According to r2SCAN, intermetallic Nb₅VRu₄ (C2/m) has a worst-axis ρ0λ of 33.6 ×10⁻¹⁶ Ω m².

According to r2SCAN, intermetallic Sc₄IrGa₁₂ (Im3̄m) has a C11 of 182 GPa, a C12 of 57.4 GPa and a C44 of 52.0 GPa.

At the a hydrogen-like model (on r²SCAN+rVV10's band mass) level, the point defect Cuᵢ in trigonal tellurium (P3₁21) (remark: a hydrogen-like estimate) shows a defect donor level below the conduction band edge of 0.00 eV and a depth of the deepest CTL from the closest band edge of 0.00 eV.

At the r²SCAN with HSE06 band edges level, Sc vacancy in Ba2ScO3F (I4mm) shows a (3+/2+) level relative to the valence band maximum of 0.52 eV, a (3+/2+) level's depth below the conduction band minimum of 4.52 eV, a (2+/+) level relative to the valence band maximum of 0.74 eV, a (2+/+) level's depth below the conduction band minimum of 4.29 eV, a (2-/3-) level relative to the valence band maximum of 1.92 eV and a (2-/3-) level's depth below the conduction band minimum of 3.12 eV.

According to PBEsol+DMFT, Cu2 Fe2 O5 S2 Sr3 (I4/mmm) (ε_biax = +1% in the (001) plane) has a max. long-lived d moment (PM state) of 4.646 μB and an instantaneous d-shell moment (maximum over sites) of 4.679 μB.

According to PET-OMat-S (machine-learned potential), intermetallic MoRh (P2/m) has a wavenumber of the lowest-lying optical phonon at the Brillouin zone centre (negative if imaginary) of 110.4 cm-1.

According to r²SCAN+rVV10, S2 Se1 Sr6 Te3 (C2/m) (at a temperature of 600 K) has an a-axis lattice thermal conductivity of a single 100 nm grain of 1.6 W/m-K, a κL along b in a single 100 nm grain of 1.5 W/m-K and a phonon thermal conductivity in the c direction inside one 100 nm grain of 1.8 W/m-K.

At the HSE06 level, the (110) surface of Sc5RhGa4 (P4/mmm) (7.0 Å film) shows a vacuum work function of 3.99 eV.

At the r2SCAN level, As1 Ge1 P2 Sn2 (Fmm2) shows an electric field gradient (EFG) Vzz at arsenic nuclei of -4.34 ×10²¹ V/m², an As quadrupolar asymmetry parameter ηQ of 0.95, an unsigned quadrupole coupling constant (QCC) of As of 32.6 MHz, a highest As NQR frequency of 18.6 MHz, an electric field gradient (EFG) Vzz at phosphorus nuclei of -1.93 ×10²¹ V/m² and a P quadrupolar asymmetry parameter ηQ of 0.56.

According to HSE06+SOC, electrons as charge carriers in LiSi (lithium monosilicide) (I4₁/a) has a highest power factor normalised by the relaxation time at 300 K of 15 ×10¹⁰ W/(m K² s), a highest power factor normalised by the relaxation time at 600 K of 43 ×10¹⁰ W/(m K² s) and a highest power factor normalised by the relaxation time at 900 K of 72 ×10¹⁰ W/(m K² s).

At the r2SCAN level, BiPO4 (P21/m) shows a Fröhlich electron-phonon coupling parameter for holes of 3.53, a hole polaron binding energy of 195 meV, a h⁺ polaron eff. mass of 2.5 mₑ and an effective LO phonon energy ħω_LO of 52 meV.

According to r²SCAN+rVV10, P63/mcm Ti5Si3(10-10) on R-3c GaF3(01-12) (remark: this method failed a lab check: work of separation) has a work per unit area to separate the interface into two free surfaces of 2.77 J/m2.

At the r²SCAN+SOC level, p-type transport in hafnium nickel silicide HfNiSi (Pnma) (remark: The undoped crystal's own electrons and holes change the coefficient by 10 μV/K or more up to 10²⁰ per cm³ at 300 K, up to 10²¹ at 600 K and up to 10²¹ at 900 K, and the second set's often at heavier doping and lower temperature too. Those values, of which some even have their sign reversed, hang on the overlap, and on giving electrons and holes the same relaxation time. HSE06 gives these bands no gap) shows a highest power factor normalised by the relaxation time at 300 K of 4.5 ×10¹⁰ W/(m K² s), a highest power factor normalised by the relaxation time at 600 K of 4.2 ×10¹⁰ W/(m K² s) and a highest power factor normalised by the relaxation time at 900 K of 0.041 ×10¹⁰ W/(m K² s).

At the r2SCAN level, LiAg2AsS4 (I-42m) shows an average net Bader charge per Li atom of 0.90 e, an average net Bader charge per Ag atom of 0.44 e, an average net Bader charge per As atom of 1.19 e and an average net Bader charge per S atom of -0.74 e.

At the HSEsol+SOC level, the barium gold indium germanide BaAuInGe₂ (I4mm) shows a computed bandgap energy of 0.00 eV.

According to PBEsol, ordered RhAl₀.₆₂₅Ga₀.₃₇₅ (R3) (remark: without LO-TO splitting) has a highest Γ-point phonon frequency of 372 cm-1.

According to r²SCAN+rVV10, non-crystalline B₀.₆₉H₀.₂₁N₀.₁ (1.824 g/cm3) (remark: a learned potential made the glass; the alloy has partly unmixed) has a pressure of -2.3 GPa.

At the r²SCAN with HSE06 band edges level, the point defect Znᵢ in tetragonal zinc fluoride (growth conditions most conducive to defect formation) shows a charge-state +2 formation energy (EF at the VB maximum) of -6.61 eV and a charge-state 0 formation energy (EF at the VB maximum) of 3.45 eV.

At the r²SCAN+SOC level, As1 La1 P4 (P2₁/m) (remark: The undoped crystal's own electrons and holes change the coefficient by 10 μV/K or more up to 10¹⁸ per cm³ at 300 K, up to 10¹⁹ at 600 K and up to 10²⁰ at 900 K, and the second set's often at heavier doping and lower temperature too. Those values, of which some even have their sign reversed, hang on the gap, and on giving electrons and holes the same relaxation time. r2SCAN usually makes a gap too narrow. HSE06 gives these bands a gap of 0.63 eV) shows a Seebeck coefficient α at 600 K without doping of -100 μV K⁻¹ and a Seebeck coefficient α at 900 K without doping of -89 μV K⁻¹.

According to r²SCAN+rVV10, the thallium ytterbium iodide TlYbI₃ (Cmcm) has a computed lowest direct bandgap of 0.71 eV and a computed band gap in the presence of spin-orbit coupling of 0.16 eV.

At the r²SCAN+rVV10 level, Fm-3m Ir(100) on Pm-3m Ti3InN(100) shows a work per unit area to separate the interface into two free surfaces of 5.80 J/m2, a minimum distance across the interface d_min of 2.07 angstrom and a ΔΦ (film relative to the substrate) of 2.11 eV.

According to r2SCAN, neighborite (sodium magnesium fluoride) (at a temperature of 300 K) has a κL of 3.8 W/m-K, a κL (isotopically pure) of 3.8 W/m-K, a polycrystalline lattice thermal conductivity (100 nm grain size) of 3.3 W/m-K, a thermal diffusivity of the lattice of 1.2 mm²/s, a constant-volume volumetric heat capacity ρc_v of 3.15 MJ/(m³ K) and a heat-capacity-weighted mean anharmonic linewidth relative to frequency (%) of 3.6.

According to r²SCAN+U, Zn₂Fe(PO₄)₂·4H₂O (P2₁/c) has a CBM effective mass of 0.49 mₑ.

According to PET-OMat-S (machine-learned potential), YCd4 (Pmma) has a B0 of 51 GPa.